hybrid DFT (HSE06) run on Cu₄S₈Si₅ (I4̄m2) finished: V/N = 18.8 Å^3/atom
DFT (r2SCAN) run on S₂Tb (P2₁/c) finished: V/N = 20.3 Å^3/atom
DFT (r2SCAN) run on NdClF2 (Cmcm) finished: V/N = 17.5 Å^3/atom
DFT (r2SCAN) run on B₂H₈Na₃ (R3̄m) finished: V/N = 12.1 Å^3/atom
DFT (r2SCAN) run on FeIr₇ (Fm3̄m) (remark: not the ground state) finished: V/N = 14.1 Å^3/atom
vdW-DF3-opt2 run on NbPd₂Sn (Fm3̄m) finished: V/N = 17.1 Å^3/atom
PET-OMat-S (machine-learned potential) run on B₂NP (Pmn2₁), at 9 GPa finished: V/N = 8.3 Å^3/atom
DFT (r2SCAN) run on CuNNb₃ (Cmcm) finished: V/N = 14.1 Å^3/atom